Computed values

| Formula | Symmetry | Functional | Remark | Energy of mixing from Li2O and K2O in the Fm-3m structure [meV/atom] |
|---|---|---|---|---|
| cubic ordered K₀.₂₅Li₁.₇₅O | P4̄3m | hybrid DFT (HSE06) | doubtful: the cell and its end members may not have kept one structure | 233.1 |